First-principles data

Crystal	Space group	Method	Result
Al2Te3	R-3c	r²SCAN+rVV10	volume of the conventional unit cell (hexagonal axes) 800.7 Å³; number of atoms in the cell 30
RuGe	Pm-3m	LDA	volume of the conventional unit cell (2 atoms) 26.43 Å³; volume per atom 13.22 Å³
Ga4TeSeS2	R3m	rVV10	volume of the conventional unit cell (hexagonal axes, 24 atoms) 611.4 Å³
Re4S4Te3Se	R3m	PET-OMat-S (machine-learned potential)	volume of the conventional unit cell (hexagonal axes) 760.8 Å³; number of atoms in the cell 36
TiNbCo2Cu	Pmc21	HSE06	volume of the conventional unit cell (10 atoms) 133.9 Å³
Ti2AlO4	Fd-3m	PET-OMat-S (machine-learned potential)	volume of the conventional unit cell 584.5 Å³; number of atoms in the cell 56
skippenite (Bi2Se2Te)	R-3m	r²SCAN+D3(BJ)	volume of the conventional unit cell (hexagonal axes, 15 atoms) 462.5 Å³
LuPdSi	Pnma	PBE	volume of the conventional unit cell (Z = 4) 217.1 Å³
Fe4AlSi3	P4/mmm	r2SCAN	volume of the conventional unit cell 83.04 Å³; number of formula units Z 1; volume per atom 10.38 Å³
W2Ga	I4/mcm	HSE12s	volume of the conventional unit cell 181.4 Å³; number of formula units Z 4
Rb4HFBr2	P2/m	LDA	volume of the conventional unit cell 231.3 Å³; number of atoms in the cell 8
LaAcH6	R-3m	r2SCAN	volume of the conventional unit cell (hexagonal axes) 277.2 Å³; number of atoms in the cell 24; volume per atom 11.55 Å³
Pb4SSe2Te	I-42m	TM	volume of the conventional unit cell 639.7 Å³; number of formula units Z 2
SnSiC2	Pmm2	PET-OMAD-S (machine-learned potential)	volume of the conventional unit cell 61.41 Å³; number of formula units Z 1; volume per atom 15.35 Å³
CrN2	P63/mmc	MS2	volume of the conventional unit cell 46.93 Å³; number of formula units Z 2
SrHfS3	R3c	r2SCAN	volume of the conventional unit cell (hexagonal axes) 715.5 Å³; number of formula units Z 6
Cs2CuPdCl6	I4/mmm	r²SCAN+rVV10	volume of the conventional unit cell 491.4 Å³; number of formula units Z 2; volume per atom 24.57 Å³
Li2AcAlSe3S	Cm	r²SCAN+D3(BJ)-ATM+SOC	volume of the conventional unit cell 366.4 Å³; number of formula units Z 2
Ti4CuO2	Cmcm	r2SCAN	volume of the conventional unit cell (Z = 4) 335.2 Å³; volume per atom 11.97 Å³
LuPdPb	P63mc	r2SCAN	volume of the conventional unit cell (Z = 6) 425.0 Å³
CrIr5	Cmmm	r2SCAN	volume of the conventional unit cell (Z = 2) 167.1 Å³
calcite CaCO3	R-3c	PBE	volume of the conventional unit cell (hexagonal axes, 30 atoms) 379.1 Å³; volume per atom 12.64 Å³
CuGaSeTe	P3m1	PBEsol	volume of the conventional unit cell 96.46 Å³; number of formula units Z 1
CsRb3Br8	Cm	PBEsol	volume of the conventional unit cell 984.5 Å³; number of atoms in the cell 24
CaLaNb2O6	R32	SevenNet-l3i5 (machine-learned potential)	volume of the conventional unit cell (hexagonal axes, Z = 3) 396.4 Å³
Lu4ErV2B7	Cmmm	PBE	volume of the conventional unit cell 432.0 Å³; number of formula units Z 2; volume per atom 15.43 Å³
MgCuAs	P4/nmm	r2SCAN	volume of the conventional unit cell 98.28 Å³; number of formula units Z 2; volume per atom 16.38 Å³
Cu6SnWSe4S4	Imm2	r2SCAN	volume of the conventional unit cell (Z = 2) 674.1 Å³
Ru3CoAl4	Fmmm	PET-OMat-S (machine-learned potential)	volume of the conventional unit cell 420.2 Å³; number of formula units Z 4; volume per atom 13.13 Å³
CaZn7O8	P3m1	vdW-DF3-opt2	volume of the conventional unit cell (Z = 1) 201.1 Å³
MgYPdAg	F-43m	r2SCAN	volume of the conventional unit cell (Z = 4) 320.2 Å³
MgCdTe2	R3m	PBEsol	volume of the conventional unit cell (hexagonal axes) 405.2 Å³; number of atoms in the cell 12